First-principles data

Within r²SCAN+rVV10, La3As2Te [P-3m1] is found to have a unscreened plasma energy of free electrons of 3.05 eV, a least unscreened plasma energy over polarisations of 2.05 eV, a lowest plasmon of 1.16 eV, a width of clear window above plasmon of 0.59 eV, a sunlight absorbed by an opaque piece of 66 % and a daylight through a 10 nm film of 52 %.

Within r²SCAN+SOC, electrons in SrLa5F17 [P1] (remark: The electrons are so heavy that they may hop rather than move in bands, which the calculation assumes) is found to have a Seebeck coefficient at 600 K (doping 1e+18 per cm³) of -879 μV/K, a Seebeck coefficient at 600 K (doping 1e+19 per cm³) of -681 μV/K, a Seebeck coefficient at 600 K (doping 1e+20 per cm³) of -482 μV/K and a Seebeck coefficient at 600 K (doping 1e+21 per cm³) of -283 μV/K.

Within r²SCAN+U+rVV10, MnTl2Cl5 [Cm] is found to have a mean electron mass of 2.80 electron masses.

Within r²SCAN, Fe15GaAl4 [P4/mmm] is found to have a nearest neighbours (Fe–Al) of 2.57 Å, a nearest neighbours (Fe–Fe) of 2.57 Å and a nearest neighbours (Fe–Ga) of 2.57 Å.